Simulation summary

Task: estimate the r2SCAN meta-GGA result for Mg2CdS2Te (P3m1).
Answer: electronic DOS in a window of about ±0.2 eV centered on the Fermi energy 0.054 states/eV per atom

Q: What does r2SCAN meta-GGA give for Zr$_{4}$GaC$_{2}$S (P$\bar{6}$m2)?
A: The Drude plasma frequency is 3.17 eV, the root-mean-square Fermi velocity is 5.19 ×10⁵ m/s, the λ × ρ$_{0}$ is 26.0 ×10⁻¹⁶ Ω m², the minimum plasma frequency is 2.07 eV, the largest intraband plasma frequency is 3.60 eV and the ρ × λ (best axis) is 20.6 ×10⁻¹⁶ Ω m².